Simulation summary

RbIrTe2 [P-3m1] / r2SCAN / cell volume V (4 atoms) 118.7 Å³